Calculated properties

Q: What does r²SCAN give for Co2Al2Si in P-3m1?
A: The mean interband ε″ (800–2500 nm) is 16.

Q: What does GGA-PBEsol give for Ga4In3P6As in Cm, no. 8?
A: The electron effective mass is 0.07 m_0.

Task: estimate the r²SCAN+rVV10 with HSE06 band edges result for a Li_Zn center in Zn2MgTe3 in Cc, no. 9 (Wyckoff position 4a (0.0, 0.25, 0.5)).
Answer: (0/-) defect level above the top of the valence band 0.08 eV and (0/-) defect level below the bottom of the conduction band 2.51 eV

Q: What does r²SCAN+rVV10 with HSE06 band edges give for a V_P center in ordered In0.875Al0.125P in F-43m, no. 216 (at (0.88, 0.88, 0.88), Wyckoff 16e, for the growth condition that minimizes the defect's E_f)?
A: The E_form at the VBM (q = -3) is 6.93 eV.

Q: What does r²SCAN+rVV10 give for the (010) surface of AgBSe2 in Cc?
A: The surface IP is 5.66 eV.

Q: What does HSE give for CGe8Si3 in P3m1, no. 156?
A: The computed band gap Eg is 0.00 eV.

Q: What does r²SCAN give for the (101) surface of Na2ZnS2 in Ibam (ending in Na over S, from the bulk band edges)?
A: The surface IP is 5.56 eV.

Q: What does B3LYP give for chalcopyrite CuGaS2 in I-42d?
A: The compression modulus is 69 GPa.
In experiments on it, the bulk modulus is 96 GPa (gallite, isothermal, static compression).

Task: estimate the HSE result for UPd3K2S6 in Fmmm, no. 69.
Answer: computed band gap Eg 1.56 eV

Q: What does r²SCAN give for LiClO4·H2O in C2/c, no. 15?
A: The average self-force constant of Li is 43 N/m, the average self-force constant of H is 286 N/m, the average self-force constant of Cl is 1344 N/m and the average self-force constant of O is 402 N/m.

Q: What does HSE06 with spin–orbit coupling give for electrons in Ru2Si3 in Pbcn?
A: The Seebeck coefficient α for a doping density of 1e+18/cm³ at 300 K is -567 uV/K, the Seebeck coefficient α for a doping density of 1e+19/cm³ at 300 K is -370 uV/K, the Seebeck coefficient α for a doping density of 1e+20/cm³ at 300 K is -183 uV/K and the Seebeck coefficient α for a doping density of 1e+21/cm³ at 300 K is -44 uV/K.

Task: estimate the r²SCAN+rVV10 result for Mg3YAsP2 in Pnma, no. 62.
Answer: cell volume per atom 22.5 Å3/atom

Q: What does r²SCAN+U give for SrLa3Mn3CrO12 in R3 (at 600 K)?
A: The a-axis κph within one 100 nm crystallite is 1.5 W/m·K, the κL along b in a single 100 nm grain is 1.5 W/m·K and the lattice thermal conductivity along the c axis within a single 100 nm grain is 1.5 W/m·K.

Q: What does PBEsol+DMFT give for MgYNi2Bi2 in P-3m1?
A: The largest long-lived d-shell local moment in the paramagnetic state is 0.070 μ_B, the max. instantaneous d moment is 0.892 μ_B and the quasi-particle mass in units of the bare band mass is 1.212.

Task: estimate the r²SCAN+rVV10 result for Cd3Cs2Te4 in Ibam, no. 72.
Answer: calculated density 5.42 g cm⁻³, formation energy with respect to competing phases -35 meV atom⁻¹ and crystal binding energy relative to isolated atoms 2.60 eV/atom
Experimentally, Cd3Cs2Te4 (phase not stated) has a density of 5.54 g/cm³.

Q: What does r²SCAN give for Nb3O5 in Cc, no. 9?
A: The elastic stiffness constant C44 is 94.7 GPa, the elastic stiffness constant C55 is 102 GPa, the elastic stiffness constant C66 is 63.1 GPa, the elastic stiffness constant C15 is 20.1 GPa, the elastic stiffness constant C25 is 15.4 GPa and the elastic stiffness constant C35 is -29.5 GPa.